When GdGaO3 (C2/m) is calculated with DFT-PBEsol, the unit cell volume is 271.2 Å³ and the number of atoms in the cell is 20.
When As₂CSe₅Si (P3m1) is calculated with DFT (LDA), the unit cell volume (9 atoms) is 169.5 Å³.
We ran r²SCAN+rVV10 on β-CdO₄U and found that its unit cell volume (12 atoms) is 169.0 Å³.
When CoGeMo (Pnma) is calculated with N12, the unit cell volume is 156.9 Å³ and the number of atoms in the cell is 12.
We ran SevenNet-l3i5 (machine-learned potential) on O₄SiTi (Pmc2₁) and found that its unit-cell volume is 235.7 Å³, its number of formula units Z is 2 and its volume per atom is 19.64 Å³.
When IrMgP (Pnma) is calculated with DFT-r2SCAN, the volume of the conventional unit cell (12 atoms) is 177.6 Å³.
We ran DFT-PBE on Cu₃In₂Sn₂ (C2/m) and found that its unit cell volume is 282.6 Å³ and its number of formula units Z is 2.
We ran SevenNet-0 (machine-learned potential) on BeCdS₄Zn₂ (P4̄2m) and found that its conventional cell volume (Z = 1) is 159.5 Å³.
We ran SevenNet-0 (machine-learned potential) on O₃Pr₂ (P3̄m1) and found that its volume of the unit cell (Z = 1) is 80.71 Å³.
We ran DFT-PBEsol on MgSb₂ (I4₁22) and found that its unit cell volume is 360.9 Å³ and its number of atoms in the cell is 12.
We ran SevenNet-l3i5 (machine-learned potential) on ordered BaTa₀.₅Nb₀.₅O₃ (Fm3̄m) and found that its cell volume V is 570.7 Å³ and its number of atoms in the cell is 40.
We ran PET-MAD-S 1.6 (machine-learned potential) on ordered ZnS₀.₅Se₀.₅ (R3m) and found that its unit cell volume (hexagonal axes, 12 atoms) is 253.6 Å³.
When CdHgS₃Zn (Pmm2) is calculated with PET-OMat-S (machine-learned potential), the unit cell volume (Z = 2) is 290.9 Å³ and the volume per atom is 24.24 Å³.
When AlCo₂Ta (Fm3̄m) is calculated with PET-OMat-S (machine-learned potential), the volume of the conventional unit cell is 210.2 Å³ and the number of formula units Z is 4.
When AtBrClFr (R3m) is calculated with PET-MAD-S 1.6 (machine-learned potential), the unit cell volume (hexagonal axes, 12 atoms) is 482.1 Å³.
When In2CrBr8 (C2/m) is calculated with r²SCAN+U+rVV10, the conventional cell volume is 713.7 Å³ and the number of atoms in the cell is 22.
We ran DFT-r2SCAN on BaLi₂S₂ (I4/mmm) and found that its cell volume V is 203.3 Å³, its number of formula units Z is 2 and its volume per atom is 20.33 Å³.
When FeB-type SiTi (Pnma) is calculated with DFT-PBEsol, the volume of the conventional unit cell is 116.0 Å³, the number of atoms in the cell is 8 and the volume per atom is 14.50 Å³.
We ran r²SCAN+rVV10 on ordered TlBr₀.₅Cl₀.₅ (P2₁/m) and found that its volume of the conventional unit cell is 260.3 Å³ and its number of atoms in the cell is 8.
We ran DFT-PBE on Ti2PTe2 (R-3m) and found that its conventional cell volume (hexagonal axes) is 350.4 Å³, its number of atoms in the cell is 15 and its volume per atom is 23.36 Å³.
We ran DFT-r2SCAN on ordered MgIn₀.₅Ga₀.₅ (Fm3̄m) and found that its unit cell volume is 334.1 Å³ and its number of atoms in the cell is 16.
We ran DFT-r2SCAN on NaLi3H4 (Pm-3m) and found that its unit-cell volume is 78.83 Å³ and its number of formula units Z is 1.
We ran rMS-RPBEl on Ta2WCu (Fm-3m) and found that its unit cell volume (Z = 4) is 255.8 Å³ and its volume per atom is 15.99 Å³.
When alpha-As₂Te₃ is calculated with revTPSS, the unit cell volume is 571.6 Å³ and the number of formula units Z is 4.
We ran PET-OMat-S (machine-learned potential) on Al₂N₄SnZn (P1) and found that its volume of the unit cell is 195.1 Å³ and its number of formula units Z is 2.
When In₃LuO₆ (P3̄) is calculated with DFT-r2SCAN, the cell volume V (60 atoms) is 777.6 Å³.
When Cl₂FSn (I4/mmm) is calculated with DFT-PBEsol, the volume of the conventional unit cell (Z = 4) is 465.0 Å³.
We ran rVV10 on C₅H₄N₂O₃S₂ (P1̄) and found that its cell volume is 348.4 Å³ and its number of formula units Z is 2.
We ran DFT-r2SCAN on TiTaN2 (P4/mmm) and found that its volume of the unit cell (4 atoms) is 40.36 Å³ and its volume per atom is 10.09 Å³.
When AlHfIr₂ (Fm3̄m) is calculated with DFT-HSE06, the volume of the conventional unit cell is 249.4 Å³ and the number of atoms in the cell is 16.
When bcc Ge is calculated with PET-OMat-S (machine-learned potential), the volume of the conventional unit cell (2 atoms) is 39.15 Å³.
We ran MACE-MPA-0 (machine-learned potential) on trirutile-type F₆Li₂Mo and found that its unit cell volume is 215.3 Å³ and its number of formula units Z is 2.